First-principles data

PBE predicts that hexagonal Rh₆CaP₄ in P6̄m2 has a total magnetic moment per formula unit of 0.00 μ_B.

vdW-DF-cx gives tetragonal Ru₂LaKSe₆ in P4/mmm (remark: doubtful; another spin order may be lower) a total spin moment of 1.93 μB per formula unit.

r2SCAN+rVV10 gives orthorhombic CdHg₂BaS₄ in I222 a magnetic moment of 0.00 μB/formula unit.

HSE06 gives FeHoO₃ perovskite (remark: in its own antiferromagnetic order; 4f moments left out) a magnetic moment per formula unit of 0.00 μB.